Computed values

## GaNbWO6 in Cmmm
r2SCAN results
conventional cell volume: 392.4 Å³
number of formula units Z: 4
volume per atom: 10.90 Å³

## PtNi5Al6 in Cmmm
EAM (force field) results
conventional cell volume (24 atoms): 321.4 Å³

## SiGe in Imm2
HSE06 results
conventional cell volume: 342.2 Å³
number of formula units Z: 8

## Eu2VO4(CO3) in P-1
r2SCAN results
conventional cell volume: 282.7 Å³
number of atoms in the cell: 22
volume per atom: 12.85 Å³